When Li2TlNbO4 (I-42m) is calculated with MS-PBEl (remark: doubtful), the harmonic mean of the directional hole effective masses is 3.099 m0.
We ran r²SCAN on ScNi4Si (Cmmm) and found that its resistivity at room temperature with current parallel to a is 18 μΩ·cm, its ρb(300 K) is 13 μΩ·cm and its c-axis resistivity at room temperature is 15 μΩ·cm.
When CaSiCl6 (R-3) is calculated with HSE, the crystal density is 2.405 g cm⁻³, the average distance from each atom to its closest neighbor is 2.286 Å, the a is 6.271 Å, the cell parameter along the c axis is 17.08 Å and the average first-shell bond length around the Cl site is 2.213 Å.
When melt-quenched amorphous Si25.5Zr8.9B2.6O44.2N18.9 is calculated with r²SCAN+rVV10 (remark: a learned potential made the glass), the isochoric specific heat capacity from harmonic phonons at 100 K is 0.208 kJ/(kg K), the isochoric specific heat capacity from harmonic phonons at 150 K is 0.333 kJ/(kg K), the isochoric specific heat capacity from harmonic phonons at 200 K is 0.441 kJ/(kg K), the isochoric specific heat capacity from harmonic phonons at 250 K is 0.531 kJ/(kg K), the isochoric specific heat capacity from harmonic phonons at room temperature is 0.606 kJ/(kg K) and the isochoric specific heat capacity from harmonic phonons at 400 K is 0.717 kJ/(kg K).
We ran r²SCAN+D3(BJ) on CaZrO3 (R-3c) (remark: without LO-TO splitting) and found that its highest-frequency Γ mode without LO–TO splitting is 801 cm^-1.
When Al8NbMo3N16H8 (P-3m1) is calculated with r²SCAN, the volume per atom is 10.6 Å³/atom.
We ran r²SCAN+rVV10 on melt-quenched amorphous GeS3 (remark: a learned potential made the glass) and found that its isochoric specific heat capacity from harmonic phonons at 100 K is 0.295 kJ/(kg K), its isochoric specific heat capacity from harmonic phonons at 150 K is 0.389 kJ/(kg K), its isochoric specific heat capacity from harmonic phonons at 200 K is 0.452 kJ/(kg K), its isochoric specific heat capacity from harmonic phonons at 250 K is 0.492 kJ/(kg K), its isochoric specific heat capacity from harmonic phonons at room temperature is 0.517 kJ/(kg K) and its isochoric specific heat capacity from harmonic phonons at 400 K is 0.547 kJ/(kg K).
We ran r²SCAN+U+rVV10 on ordered TiI0.5BrCl0.5 (Pmn2_1) and found that its b-axis electron effective mass is 3.1 m0 and its effective mass of electrons along the crystallographic a axis is 4.5 m0.
We ran r²SCAN with HSE06 band edges on Ni on Ba's site in NiAs-type BaO (P63/mmc) and found that its no. of unpaired e⁻ (charge +2) is 2, its no. of unpaired e⁻ (charge +1) is 1, its no. of unpaired e⁻ (charge 0) is 2, its no. of unpaired e⁻ (charge -1) is 1 and its no. of unpaired e⁻ (charge -2) is 0.00.
When MnRh2Cd4 (P4/mmm) is calculated with r²SCAN, the bulk elastic modulus is 104 GPa.
When BaAgO2 (P4/mmm) is calculated with r²SCAN, the imaginary part of the interband dielectric function at 0.5 eV is 0.00, the imaginary part of the interband dielectric function at 0.75 eV is 0.03, the imaginary part of the interband dielectric function at 1 eV is 0.19, the imaginary part of the interband dielectric function at 1.25 eV is 0.58, the imaginary part of the interband dielectric function at 1.5 eV is 0.74 and the imaginary part of the interband dielectric function at 2 eV is 0.80.
We ran r²SCAN with HSE06 band edges on CaSi on ZnSe(001) (remark: this method failed a lab check: a barrier's change between two contacts on one III–V crystal; this method failed a lab check: a barrier's change between two nitrides or other such compounds on Si or Ge) and found that its Schottky barrier Φn is 0.36 eV and its Schottky barrier Φp is 1.93 eV.